1. monoclinic PtV2Se6 in C2/m, monoclinic, freestanding sheet, 1 layer: PBEsol+DMFT linear specific heat coefficient γ 43.326 mJ/(mol K²)
2. orthorhombic Mg2Sc3TiC2Sn2 in Fmmm, orthorhombic: PBEsol+DMFT linear specific heat coefficient γ 9.20 mJ/(mol K²)
3. rhombohedral Rh2Cu3 in R-3m, rhombohedral: PBEsol+DMFT linear specific heat coefficient γ 25.485 mJ/(mol K²)
4. cubic trinickel silicide (Ni3Si) in Fm-3m, cubic: PBEsol+DMFT linear specific heat coefficient γ 7.620 mJ/(mol K²)
5. tetragonal TiIn in P4/mmm, tetragonal: PBEsol+DMFT linear specific heat coefficient γ 5.788 mJ/(mol K²)
6. tetragonal ZrRhAl5 in P4/mmm, tetragonal, -2.4% biaxial strain in the (100) plane: PBEsol+DMFT linear specific heat coefficient γ 5.404 mJ/(mol K²)
7. infinite-layer CaCuO2: PBEsol+DMFT linear specific heat coefficient γ 3.864 mJ/(mol K²)
8. PtPd3Ni4 in I4/mmm, -1.5% biaxial strain in the (001) plane: PBEsol+DMFT linear specific heat coefficient γ 84.00 mJ/(mol K²)
9. orthorhombic NaLiRu2O4 in Fdd2, orthorhombic: PBEsol+DMFT linear specific heat coefficient γ 16.024 mJ/(mol K²)
10. tetragonal Fe2CoAl4 in I4/mmm, tetragonal: PBEsol+DMFT linear specific heat coefficient γ 7.833 mJ/(mol K²)
11. tetragonal Pt4Ni4Ga in I4/mmm, tetragonal: PBEsol+DMFT linear specific heat coefficient γ 53.757 mJ/(mol K²)
12. cubic InTi4NiSe8 in F-43m, cubic: PBEsol+DMFT linear specific heat coefficient γ 58.18 mJ/(mol K²)